Calculated properties

Calculations on Rb2Ni2PuS4 (C2/m) with DFT (r2SCAN) yield a sizes of spin moments (with spin-orbit coupling, Ni) of 1.05 μB, a sizes of spin moments (with spin-orbit coupling, Pu) of 4.29 μB, a sizes of spin moments (with spin-orbit coupling, S) of 0.12 μB and a net spin moment (with spin-orbit coupling) of 1.86 μB per formula unit.
With r²SCAN+rVV10, we obtain for Fm-3m Pt(111) on C2/m HgCdO2(11-1) a shortest distance across of 2.07 Å and an interface dipole of 1.08 eV.
Calculations on SrSn3O4 (P-62c) with DFT (r2SCAN) (remark: has imaginary modes; without LO-TO splitting) yield a highest zone-center phonon frequency of 648 cm-1.
Calculations on the LaMg (110)/LaLuO3 (100) interface with r²SCAN+rVV10 yield a shortest distance across of 2.27 Å and an interface dipole of 1.49 eV.
With r²SCAN+U, we obtain for NiAu2GeO4 (P2/m) an energy above hull of 22 meV/atom, a density of 10.26 g/cm³ and a formation energy with spin-orbit coupling of -1.076 eV/atom.
Calculations on Na4PbTi3(CN2)8 (R-3m) with DFT (r2SCAN) (remark: the magnetic order is undecided) yield a largest atomic moment of 0.50 μB, a magnetisation of 0.06 T, a size of the spin polarisation at Fermi level of 100 % and a lead of parallel spins over the best other order of 0.0 meV per magnetic atom.
Calculations on GdNiSi2 (Cmcm) with DFT (r2SCAN) yield a volume of 16.4 Å³/atom.
With r²SCAN + spin-orbit coupling, we obtain for hole-type charge carriers in SmMgIn (P-62m) (remark: The undoped crystal's own electrons and holes change the coefficient by 10 μV/K or more up to 10²⁰ per cm³ at 300 K, up to 10²¹ at 600 K and up to 10²¹ at 900 K, and the second set's often at heavier doping and lower temperature too. Those values, of which some even have their sign reversed, hang on the overlap, and on giving electrons and holes the same relaxation time. r2SCAN can close a real gap. In the DFT code and without spin-orbit coupling, HSE06 gives these bands no gap) a Seebeck coefficient at 600 K (doping 1e+18 per cm³) of -26 μV/K, a Seebeck coefficient at 600 K (doping 1e+19 per cm³) of -25 μV/K, a Seebeck coefficient at 600 K (doping 1e+20 per cm³) of -22 μV/K and a Seebeck coefficient at 600 K (doping 1e+21 per cm³) of 41 μV/K.
With r²SCAN+rVV10, we obtain for Na2BiAsTe4 (P2/m) a calculated band gap of 0.93 eV.
Calculations on a neutral O interstitial defect in MgIrP (P31m) (27-atom simulation cell) with MVS yield a density of states within about 0.4 eV of the Fermi level of 0.200 states/eV per atom.
Calculations on K2LaReO6 (Fm-3m) with r²SCAN + spin-orbit coupling yield a valence split off energy of 0.018 eV, a valence spin splitting of 0.00 meV, a valence spin splitting coefficient α of 0.00 eV Å, a conduction spin splitting of 0.00 meV and a conduction spin splitting coefficient α of 0.00 eV Å.
With DFT (PBEsol), we obtain for MgRh4In3 (I4/mmm) a density of states within about 0.4 eV of the Fermi level of 0.269 states/eV per atom.
Calculations on Ba2PCl (R-3m) with GW (G₀W₀@PBE) yield a calculated smallest direct gap of 2.034 eV.
Calculations on In2Nb3Cl9 (C2/m) with DFT (r2SCAN) yield a field gradient Vzz (In) of 4.71 ×10²¹ V/m², a field gradient's asymmetry (In) of 0.98, a quadrupole coupling size (In) of 87.9 MHz and a highest NQR line (In) of 13.4 MHz.
Calculations on the (110) surface of MnInCr4S8 (F-43m) (ending in half a plane of S over Cr, half a plane of S and MnInCr2S4) with DFT (r2SCAN) yield a work function of 5.57 eV.
Calculations on ZrIrCoAl (F-43m) with vdW-DF2 yield a lowest optical phonon at the zone centre (negative if imaginary) of 148.8 cm⁻¹.
Calculations on Ba3Ag2Cd2As4 (P-3m1) with DFT (r2SCAN) yield a volume of 27.8 Å³/atom.
Calculations on Cu6Ge (R-3m) with GFN1-xTB (tight binding) yield a volume of 14.6 Å³/atom.
With r²SCAN+rVV10 with HSE06 band edges, we obtain for P63/mmc Na3As(10-10) on Pnma ScAlO3(110) a valence offset (film less substrate) of 3.83 eV and a conduction offset (film less substrate) of -1.99 eV.
With r²SCAN shifted to the HSE06 gap, we obtain for Ag4(SO4)Te (P2_13) a refractive index at long wavelengths of 2.48, an electronic permittivity of 6.16, a refractive index at 589 nm of 2.87, an onset of direct absorption at 1 per μm of 1.95 eV, a calculated onset above band gap of 0.13 eV and an onset of direct absorption at 10 per μm of 2.63 eV.
With DFT (r2SCAN), we obtain for K2RuO4 (Pnma) a density of 3.22 g/cm³.
With DFT (r2SCAN), we obtain for SrPtCuAs2 (P4/nmm) an electrons per atom (filled shells, As 4p) of 4.0 and a band centre from the Fermi level (filled shells, As 4p) of -3.74 eV.
With DFT (r2SCAN), we obtain for LaBeGe (P6_3/mmc) a largest atomic moment of 0.17 μB, a magnetisation of 0.10 T and a size of the spin polarisation at Fermi level of 30 %.
With DFT (r2SCAN), we obtain for Pt4CuZn8 (Pmm2) an interband ε2 (0.5 eV) of 99, an interband ε2 (0.75 eV) of 55, an interband ε2 (1 eV) of 37, an interband ε2 (1.25 eV) of 30, an interband ε2 (1.5 eV) of 22 and an interband ε2 (2 eV) of 14.
With DD-r²SCANH with spin-orbit coupling, we obtain for Al2MoO6 (P42/mnm) an excess of the least direct gap over the band gap by DD-r2SCANH of 0.00 eV.
With r²SCAN+U, we obtain for hollandite-type MnO2 an electron mass (in the ab plane) of 2.7 m_e and an electron mass (along c) of 1.4 m_e.
With DFT (r2SCAN), we obtain for CuMgO2 (Cmme) a rms displacement at 298 K (Cu, a) of 0.068 Å, a rms displacement at 298 K (Cu, b) of 0.059 Å, a rms displacement at 298 K (Cu, c) of 0.072 Å, a rms displacement at 298 K (Mg, a) of 0.071 Å, a rms displacement at 298 K (Mg, b) of 0.066 Å and a rms displacement at 298 K (Mg, c) of 0.072 Å.
With DFT (PBEsol), we obtain for TiVGeSi3 (C2) a density of 5.24 g/cm³, an energy above competing phases of 55 meV/atom and a states at Fermi level of 0.33 per eV per atom.
Calculations on Ag2CrF7 (C2/c) with r²SCAN+U shifted to the HSE06 gap yield a calculated onset above band gap of 0.01 eV, an onset of direct absorption at 10 per μm of 0.71 eV and an efficiency of an ideal solar cell 0.5 μm thick by direct absorption of 21.6 %.
Calculations on Pd4Sn3Si (Pm) with DFT (r2SCAN) yield a states at the Fermi level per eV per atom of its element (Pd 4d) of 0.14, a states at the Fermi level per eV per atom of its element (Sn 5s) of 0.073, a states at the Fermi level per eV per atom of its element (Sn 5p) of 0.27 and a states at the Fermi level per eV per atom of its element (Si 3p) of 0.27.
Calculations on a substitutional Tl impurity at the Ga site in a-O0.5714In0.1429Ga0.1429Zn0.1429 (site-averaged) with hybrid DFT (HSE06) (remark: this method failed its lab check; a learned potential made the glass) yield a transition level above valence band (+1/0) of 0.46 eV and a transition level below conduction band (+1/0) of 2.23 eV.
Calculations on TmOI (001) covered by InS (100) with r²SCAN+rVV10 with HSE06 band edges (remark: 4f levels left out) yield a valence offset (film less substrate) of -0.59 eV and a conduction offset (film less substrate) of -2.72 eV.